DFT results

Crystal, Symmetry, Theory, Result
Mg₂AgAu₄, "I4/mmm, no. 139", GGA-PBEsol, cell volume (14 atoms) 257.1 Å³
Rb₆TeSe₅, "P31m, no. 157", PET-OMat-S+D3(BJ) (machine-learned potential), unit cell volume (Z = 1) 475.9 Å³
PdAgO2, C2/m, HSE, volume of the unit cell 222.1 Å³; number of atoms in the cell 16
cubic perovskite barium zirconate, -, r2SCAN+rVV10, volume of the unit cell 73.75 Å³; number of atoms in the cell 5
K8H3Br4Cl, R-3m, r2SCAN+rVV10, "cell volume (hexagonal axes, 48 atoms) 1446 Å³"
ZnHfO₃, "R-3, no. 148", PET-MAD-S 1.6 (machine-learned potential), unit cell volume (hexagonal axes) 345.1 Å³; number of formula units Z 6; volume per atom 11.50 Å³
Ba₂MoN₂, "R-3, no. 148", r2SCAN+rVV10, "unit cell volume (hexagonal axes, Z = 18) 2668 Å³"
SrAgAs, "P6₃/mmc, no. 194", r²SCAN, unit cell volume 149.3 Å³; number of formula units Z 2
Pb4O3IF, P42/mnm, r2SCAN+rVV10, unit cell volume 776.5 Å³; number of atoms in the cell 36
CdSnBi₂, "P4/mmm, no. 123", GGA-PBEsol, cell volume V 109.8 Å³; number of atoms in the cell 4
KScCdF₆, "P312, no. 149", mBEEF, unit cell volume (9 atoms) 157.5 Å³
Cd₂Hg₃Te₅, "R3m, no. 160", PET-MAD-S 1.6+D3(BJ) (machine-learned potential), "conventional cell volume (hexagonal axes, 30 atoms) 1041 Å³; volume per atom 34.72 Å³"
W₂Mo₃, "Fmmm, no. 69", EAM (force field), unit cell volume 315.0 Å³; number of formula units Z 4; volume per atom 15.75 Å³
K₂TlAsCl₆, "R3, no. 146", optB88-vdW, "conventional cell volume (hexagonal axes, Z = 3) 939.0 Å³"
hcp palladium, "P6₃/mmc, no. 194", GGA-PBE, volume of the unit cell (2 atoms) 30.79 Å³
Zr₆CuO, "P-1, no. 2", r²SCAN, cell volume (Z = 1) 153.8 Å³
Sc₂TiNb₃Mo₃Ga₃, "Cmm2, no. 35", r²SCAN, cell volume 408.4 Å³; number of formula units Z 2
ZrO2, Pca21, PET-OMAD-S (machine-learned potential), unit-cell volume 134.5 Å³; number of formula units Z 4; volume per atom 11.21 Å³
Mo₂SSe₃, "P-3m1, no. 164", PBE+D3(BJ), volume of the unit cell 229.2 Å³; number of formula units Z 2
La₃PbSn₆, "Cmmm, no. 65", r²SCAN, volume of the conventional unit cell (20 atoms) 584.0 Å³
RbAs₄O₆I, "P6/mmm, no. 191", r2SCAN+rVV10, unit-cell volume 222.7 Å³; number of formula units Z 1
SrCuZn2Ga, Imm2, HSE12+SOC, volume of the unit cell 202.2 Å³; number of formula units Z 2
ScMn₂, "P6₃/mmc, no. 194", DFT-LDA, unit cell volume (Z = 4) 155.0 Å³; volume per atom 12.92 Å³
fcc aluminum, -, MACE-MPA-0 (machine-learned potential), unit-cell volume 65.88 Å³; number of atoms in the cell 4